Simulation summary

Compound; Space group; System; Theory; Remark; Result
tetragonal In2SiPo; I-42d; -; HSE06+D3; -; calculated band-gap energy 0.53 eV
tetragonal MgHgSn2P4; I-4; substitutional Al on the Mg site, in the growth that favours it most; r2SCAN+rVV10 with HSE06 band edges; -; formation energy (EF = Eg/2) -0.04 eV
tetragonal Hf4MoC2N3; I4mm; -; OFR2; -; volume per atom 11.4 A^3/atom
triclinic Cm3Os2O10; P-1; -; r2SCAN; -; "ωp 0.37 eV; r.m.s. Fermi speed 1.35 ×10⁵ m/s; electrical resistivity times electron MFP 541 ×10⁻¹⁶ Ω m²; smallest principal plasma frequency 0.09 eV; largest principal value of ωp 0.54 eV; product of bulk resistivity and mean free path (ρ0λ) along the optimal axis 268 ×10⁻¹⁶ Ω m²"
Y(SO4)(OH); P21/c; -; r2SCAN; -; "shear modulus of elasticity 41.0 GPa; elastic modulus (E) 103 GPa; Poisson's ratio ν 0.26; mass density 3.79 g/cc; bulk modulus under hydrostatic loading 67.4 GPa; Ranganathan–Ostoja-Starzewski anisotropy index 0.43"
monoclinic TiIrRh; P2/m; 1 + 1 superlattice; MS1; -; density of states within about 0.4 eV of the Fermi energy 0.623 states/eV per atom
tetragonal SrPtGe; I41md; -; r2SCAN; metallic, and in good metals electrons carry most of the heat; "K/G 2.44; longitudinal sound velocity vL 3.92 km/s; shear sound velocity 2.02 km/s; average sound velocity 2.26 km/s; Debye characteristic temperature 234 K; minimal lattice thermal conductivity (k_min) 0.54 W/m-K"
orthorhombic AgCuNi2F8(110) slab; Cmmm; terminated by half a plane of AgCu over 2 F; r2SCAN; -; surface energy per unit area 0.72 J m⁻²
tetragonal MoCo; P4/mmm; -; PBEsol+SOC; -; calculated band-gap energy 0.00 eV
tetragonal Sc2HfInC; P4/mmm; +0.5% uniaxial strain along [110]; PBEsol; -; lowest q = 0 optical phonon frequency ν_opt (minus sign if imaginary) 122.5 cm^-1
monoclinic GeTcO4; P21/c; -; r2SCAN; -; "site magnetic moment (max.) 1.63 Bohr magnetons; volume magnetization μ0M 0.00 T; energy gain of the FM state over the most stable alternative spin configuration -135 meV per magnetic atom"
monoclinic Au6InGe2; C2/m; -; r2SCAN; -; "per-atom electron population of the occupied Au(5d) states 9.6; gold 5d band centre (filled states only, Fermi level at zero) -4.72 eV; per-atom electron population of the occupied In(5s) states 1.4; indium 5s band centre (filled states only, Fermi level at zero) -5.59 eV; per-atom electron population of the occupied In(5p) states 2.2; indium 5p band centre (filled states only, Fermi level at zero) -3.60 eV"
ZrIn3; I4/mmm; -; r2SCAN; -; "shear modulus of elasticity 55 GPa; elastic modulus (E) 135 GPa"
rhombohedral Na2YInI6; R3; -; SCAN+rVV10; -; calculated band-gap energy 2.78 eV
W2N3; P63/mmc; sheet, 2 layers; r2SCAN+D3(BJ); -; energy of cleavage 0.63 J m⁻²
rhombohedral Y8InSb3Te4; R-3m; -; r2SCAN+rVV10; -; DOS at EF with SOC 0.31 per eV per atom
orthorhombic LiSi2N3; Cmc21; substitutional Pr on the Li site, in the growth that favours it most; r2SCAN with HSE06 band edges; -; formation energy (EF = Eg/2) 3.58 eV
cubic perovskite BaSiO3; -; -; mBJ; -; me* 0.28 mₑ
P6/mmm YGa2(0001) on R-3m BaTiF6(11-20); -; -; r2SCAN+rVV10; -; "shortest interatomic distance across the interface 2.15 angstrom; interface dipole Δ -0.95 eV"
cubic PtGa8O8; Fm-3m; -; r2SCAN; -; "K/G 2.32; longitudinal sound velocity vL 6.19 km/s; shear sound velocity 3.24 km/s; average sound velocity 3.62 km/s; Debye characteristic temperature 468 K; minimal lattice thermal conductivity (k_min) 1.3 W/m-K"
orthorhombic Au2Zn3; Cmcm; -; r2SCAN; -; "ε″ (interband, 3 eV) 12; ε″ (interband, 5 eV) 4.1"
Ca2CoRh4B4; Fmmm; -; r2SCAN; -; formation energy -0.60 eV per atom
tetragonal MnFe4Al3; P4/mmm; -; r2SCAN; -; volume per atom 12.8 A^3/atom
columbite-type calcium metaniobate (110) on top of matlockite-type calcium hydride bromide (001); -; -; r2SCAN+rVV10; -; "separation work 0.369 J m⁻²; shortest interatomic distance across the interface 2.56 angstrom; interface dipole Δ -0.0574 eV"